Simulation summary

Calculations on AlGaAs2O8 (I-4m2) with r2SCAN+D3(BJ) (remark: doubtful: the cell and its end members may not have kept one structure) yield an energy of mixing from GaAsO4 and AlAsO4 in the I41/amd structure of 2.401 meV/atom.